DFT results

Crystal & Symmetry & Theory & Minimum optical phonon frequency ω$_{min}$ at the Γ point (imaginary modes negative) [cm-1] \\
\hline
PtNi2Ge3 & P4/mmm & DFT-PBEsol & 38.99 \\